Computed values

Crystal & Symmetry & Functional & Result \\
\hline
NpSrBr₆ & C2/m & r2SCAN+rVV10 & cell volume V (16 atoms) 576.5 Å³ \\
SnSiO4 & I-4 & GGA-PBE & cell volume V 221.5 Å³; number of formula units Z 2 \\